Formula  Space group  Functional  Result
HfPd2  Cmcm  DFT-r2SCAN  volume of the conventional unit cell (12 atoms) 200.6 Å³; volume per atom 16.72 Å³
La2MgB2O7  No. 113  DFT-HSE06  cell volume 283.9 Å³; number of formula units Z 2